* GeSi2N4 in Cc, -0.8% uniaxial strain along [010]: HSE06@PBE theoretical band gap 4.79 eV
* Ba₃F₂Sn₄ in I4/mmm: r2SCAN+rVV10 theoretical band gap 0.00 eV
* lutetium oxide bromide in P4/nmm: an optimally tuned hybrid with spin-orbit coupling theoretical band gap 6.73 eV
* KBi in Cmcm: HSE06 theoretical band gap 0.00 eV
* LaLi in Pm-3m: r2SCAN theoretical band gap 0.00 eV
* Bi₂Po in P-3m1: r2SCAN theoretical band gap 0.00 eV
* platinous sulfide in P4₂/mmc, uniaxial strain ∥ [001]: -0.75%: GFN1-xTB (tight binding) (remark: doubtful: it relaxed to a cell whose proportions differ from the given one's by over 8%) theoretical band gap 0.00 eV [experimental value: unstrained PtS (tetragonal, B17, P42/mmc): optical gap 0.8 eV (polycrystal)]
* AlK₂NaP₂ in Ibam: vdW-DF3-opt2 theoretical band gap 1.61 eV
* CdTeMoO6 in P-421m, sheet, 2 layers: rev-vdW-DF2 theoretical band gap 3.04 eV [experimental value: bulk CdTeMoO6 (tetragonal, P-421m): band gap 3.59 eV]
* Al₆Cu₂Ir in P2/m, at 4 GPa: r2SCAN theoretical band gap 0.00 eV
* delta′-niobium(III) nitride in P6₃/mmc, -2.4% (0001) biaxial strain: revPBE theoretical band gap 0.00 eV [experimental value: unstrained NbN (phase not stated): band gap 0 eV (a metal, no gap)]
* CuPt-type As₂GaIn(11-20) surface, 8.3-Å-thick slab: PBE theoretical band gap 1.18 eV [experimental value: bulk Ga0.5In0.5As (alloy, F-43m): band gap 0.75 eV]